Calculated properties

compound; space group; system; method; remark; result
NaLiB4O7; Fdd2; -; r2SCAN; signs depend on the cell's orientation; "Pockels coefficient r23 0.74 pm/V; Pockels coefficient r51 0.60 pm/V; Pockels coefficient r42 0.56 pm/V; Pockels coefficient r33 -0.30 pm/V; Pockels coefficient r13 0.26 pm/V"
Zr2Ti2PbSb; I4mm; -; MACE-MPA-0 (machine-learned potential); -; cell volume per atom 21.2 Å³/atom
Rb2NiF4; I4/mmm; -; r2SCAN+U shifted to the HSE06 gap; -; "static refractive index n(0) 1.50; optical dielectric constant 2.25; index of refraction n for 589 nm light 1.51; long-wavelength Δn 0.002; birefringence Δn at 589 nm 0.003; Abbe value 78"
CaZnPF; P4/nmm; -; HSE06; -; calculated Eg 2.10 eV
Y4Sb2TeSe; P2/m; -; r2SCAN+rVV10; -; "N_4d(EF) of Y in states/(eV·Y atom) 0.62; N_5s(EF) of Sb in states/(eV·Sb atom) 0.004; N_5p(EF) of Sb in states/(eV·Sb atom) 0.093; N_5s(EF) of Te in states/(eV·Te atom) 0.005; N_5p(EF) of Te in states/(eV·Te atom) 0.078; N_4p(EF) of Se in states/(eV·Se atom) 0.065"
Mo3OS3; R-3; (10-11) face; r2SCAN; on (10−11), nearest to Mo and O; "energy barrier for H2O dissociation from the molecularly adsorbed state (r²SCAN) 0.81 eV; DFT-r2SCAN transition-state energy for bond cleavage in H2O -0.2 eV; adsorption energy ΔE_ads of H2O dissociated into neighboring fragments, calculated with r2SCAN -0.61 eV"
Nb5Rh6Ga; Immm; -; r2SCAN; -; "unscreened free-carrier plasma energy ħω_p 2.73 eV; minimum Drude plasma frequency over polarization directions 2.02 eV; lowest plasmon frequency 13.45 eV; solar absorptivity of the opaque material 38 %; luminous transmittance T_lum for a 10 nm thin film 16 %; width of the energy range where the principal components of Re ε differ in sign 0.00 eV"
ZnP2; Pna2_1; -; r2SCAN; signs depend on the cell's orientation; "piezoelectric polarisation per unit strain, e15 0.02 C/m²; piezoelectric polarisation per unit strain, e24 -0.02 C/m²; piezoelectric polarisation per unit strain, e31 -0.07 C/m²; piezoelectric polarisation per unit strain, e32 -0.05 C/m²; piezoelectric polarisation per unit strain, e33 0.00 C/m²"
C26H18Br2N2Ni; P-1; -; r2SCAN+rVV10 shifted to the HSE06 gap; -; "optical absorption edge at 1 μm⁻¹ (direct transitions only) 3.85 eV; calculated absorption onset relative to the band gap 0.33 eV; optical absorption edge at 10 μm⁻¹ (direct transitions only) 4.38 eV; α at 589 nm (direct transitions only) 0.00 per μm; η_max of an ideal 0.5 μm thick solar cell (direct transitions only) 0.3 %"
ZnSnAs2(100) on an InGaAs2(001) [zincblende (100)] substrate, fit 3; -; -; r2SCAN+rVV10 with HSE06 band edges; not checked against measurements; "VBO (ZnSnAs2 − InGaAs2) 0.02 eV; CBO (ZnSnAs2 − InGaAs2) 0.11 eV"
TiTeSe4; Imma; -; HSE06+SOC; -; "intrinsic electron or hole concentration at 300 K 8e+14 per cm³; intrinsic electron or hole concentration at 600 K 3.1e+17 per cm³; intrinsic electron or hole concentration at 900 K 3.8e+18 per cm³"
Ca3Ti2O7(110) with a SnNb2O6(100) overlayer; -; -; r2SCAN+rVV10; -; "work of separation (WoS) 0.652 J m-2; shortest distance across the interface 2.17 angstrom; dipole-induced potential shift at the interface 0.533 eV"
Mo4Rh2Ir3; C2/m; -; r2SCAN; -; "unscreened free-carrier plasma energy ħω_p 5.01 eV; minimum Drude plasma frequency over polarization directions 4.32 eV; −ε1/ε2 at 633 nm 0.13; solar absorptivity of the opaque material 30 %; luminous transmittance T_lum for a 10 nm thin film 10 %; width of the energy range where the principal components of Re ε differ in sign 0.00 eV"
AmO2; Fm-3m; -; r2SCAN; -; "real part of the dielectric function at 633 nm 0.66; imaginary part of the dielectric function at 633 nm 1.7"
TiRuAl2; P-6m2; -; r2SCAN; -; calculated Eg 0.00 eV
PdP2; C2/c; (100) face, outermost layer P, subsurface Pd; r2SCAN; -; outward relaxation of surface P atoms relative to the slab center -0.29 angstrom
CsCuZrS3; Cmcm; -; r2SCAN; -; "formation energy relative to the convex hull 0.0 meV per atom; cohesive energy Ec 4.69 eV atom⁻¹; crystal density 4.40 g/cm3"
glassy Si0.93Zr0.07O0.58N0.95; -; -; r2SCAN+rVV10; a learned potential made the glass; volumetric mass density 3.05 g/cm3
NiPdF4; P2_1/c; -; r2SCAN; -; "largest local moment 1.70 Bohr magnetons; magnetization 0.00 T; magnetic energy difference ΔE = E_other − EFM (lowest-energy other order) -41 meV per magnetic atom"
ordered ZnSe0.5S0.5; R3m; Se_Zn center, Wyckoff position 3a at (0, 0, 0), chemical potentials most favourable to the defect; r2SCAN with HSE06 band edges; further charges may be stable; "defect formation energy at the valence band maximum (q = +2) 1.12 eV; defect formation energy at the valence band maximum (q = +1) 1.41 eV; defect formation energy at the valence band maximum (q = 0) 2.08 eV; defect formation energy at the valence band maximum (q = -1) 3.96 eV; defect formation energy at the valence band maximum (q = -2) 5.75 eV"
La3Mg3Ir; Fd-3m; recoil-free γ-ray resonance absorption by iridium-193; r2SCAN; -; iridium isomer shift referenced to metallic iridium 3.81 mm/s
MgMnRu2C; P4/mmm; -; r2SCAN; -; "11 component of the elastic stiffness tensor in Voigt notation 417 GPa; 12 component of the elastic stiffness tensor in Voigt notation 116 GPa; 13 component of the elastic stiffness tensor in Voigt notation 82.0 GPa; 33 component of the elastic stiffness tensor in Voigt notation 302 GPa; 44 component of the elastic stiffness tensor in Voigt notation 69.5 GPa; 66 component of the elastic stiffness tensor in Voigt notation 118 GPa"
Sc6Sn2Si; P-62m; -; r2SCAN; -; N(EF) with SOC 0.44 per eV per atom
SrCaCrF7; Pnma; -; r2SCAN+U and HSE06; -; static k value 6.5